Calculated properties

1. cubic YPdNiIn (space group No. 216), (110) facet, t_film = 7.0 Å: PBEsol+DMFT Sommerfeld coefficient γ 7.496 mJ/(mol K²)
2. monoclinic VMoPd₁₀ (space group No. 12): PBEsol+DMFT Sommerfeld coefficient γ 45.24 mJ/(mol K²)
3. WPd3Cu2 (space group P4/mmm): PBEsol+DMFT Sommerfeld coefficient γ 9.132 mJ/(mol K²)
4. CuTi2Sb3 (space group P-4m2): PBEsol+DMFT Sommerfeld coefficient γ 15.558 mJ/(mol K²)
5. orthorhombic Ti₇Rh (space group No. 71), (100) facet, t_film = 4.6 Å: PBEsol+DMFT Sommerfeld coefficient γ 43.616 mJ/(mol K²)
6. monoclinic PdPtAuCu₂ (space group No. 8): PBEsol+DMFT Sommerfeld coefficient γ 4.395 mJ/(mol K²)
7. tetragonal MoRu₂Ni (space group No. 123): PBEsol+DMFT Sommerfeld coefficient γ 7.596 mJ/(mol K²)
8. V4PbC2As (space group P-6m2): PBEsol+DMFT Sommerfeld coefficient γ 19.216 mJ/(mol K²)